Computed values

- SnAg2Ca8 [#12]: DFT (r2SCAN) energy above the ground-state hull 89 meV/atom, cohesive energy 2.58 eV atom⁻¹, density of states at the Fermi level 0.57 per eV per atom, unrenormalised electronic heat capacity coefficient 14.6 mJ/(mol K²), ρ_calc 3.00 g/cm3, energy of formation including the spin-orbit interaction -0.250 eV atom⁻¹
- Pd2CoSe4 [#12]: DFT (r2SCAN) energy above the ground-state hull 95 meV/atom, cohesive energy 3.56 eV atom⁻¹, density of states at the Fermi level 0.43 per eV per atom, unrenormalised electronic heat capacity coefficient 7.07 mJ/(mol K²), ρ_calc 7.61 g/cm3
- La2IrZnC [P4/mmm]: DFT (r2SCAN) energy above the ground-state hull 55 meV/atom, cohesive energy 5.31 eV atom⁻¹, density of states at the Fermi level 0.59 per eV per atom, unrenormalised electronic heat capacity coefficient 6.95 mJ/(mol K²), ρ_calc 8.14 g/cm3, energy of formation including the spin-orbit interaction -0.495 eV atom⁻¹
- Ta2HfTe6 [#12]: r2SCAN+rVV10 energy above the ground-state hull 41 meV/atom, cohesive energy 4.84 eV atom⁻¹, density of states at the Fermi level 0.51 per eV per atom, unrenormalised electronic heat capacity coefficient 10.89 mJ/(mol K²), ρ_calc 8.53 g/cm3, energy of formation including the spin-orbit interaction -0.568 eV atom⁻¹
- FeLaGe3 [#65]: DFT (r2SCAN) energy above the ground-state hull 58 meV/atom, cohesive energy 4.47 eV atom⁻¹, density of states at the Fermi level 0.37 per eV per atom, unrenormalised electronic heat capacity coefficient 4.35 mJ/(mol K²), ρ_calc 6.77 g/cm3
- Sn2NpK3Se6 [#12]: r2SCAN+rVV10 energy above the ground-state hull 26 meV/atom, cohesive energy 3.75 eV atom⁻¹, density of states at the Fermi level 0.32 per eV per atom, unrenormalised electronic heat capacity coefficient 8.9 mJ/(mol K²), ρ_calc 5.03 g/cm3, energy of formation including the spin-orbit interaction -1.175 eV atom⁻¹
- YCa3Sb2 [#71]: r2SCAN+rVV10 energy above the ground-state hull 53 meV/atom, cohesive energy 3.77 eV atom⁻¹, density of states at the Fermi level 0.45 per eV per atom, unrenormalised electronic heat capacity coefficient 6.36 mJ/(mol K²), ρ_calc 4.08 g/cm3, energy of formation including the spin-orbit interaction -1.002 eV atom⁻¹
- HfCr3Cu2Se8 [#166]: DFT (r2SCAN) energy above the ground-state hull 6 meV/atom, cohesive energy 4.06 eV atom⁻¹, density of states at the Fermi level 0.31 per eV per atom, unrenormalised electronic heat capacity coefficient 10.2 mJ/(mol K²), ρ_calc 6.22 g/cm3, energy of formation including the spin-orbit interaction -0.858 eV atom⁻¹